[r²SCAN] Sr3Rh4Si4 (space group No. 217): B_0 = 110 GPa
[r²SCAN] La3PdAl3Ge2 (space group No. 189): worst-axis ρ_0λ = 29.9 ×10⁻¹⁶ Ω m²
[r²SCAN] YHfIr2Al (space group No. 119): lowest Γ-point phonon frequency excluding acoustic modes (imaginary reported as negative) = 88.40 1/cm
[HSE06 + SOC] Cu4HfS4 (space group No. 121), electron transport: maximum PF/τ at room temperature = 8.6 ×10¹⁰ W/(m K² s), maximum PF/τ at 600 K = 23 ×10¹⁰ W/(m K² s), maximum PF/τ at 900 K = 42 ×10¹⁰ W/(m K² s)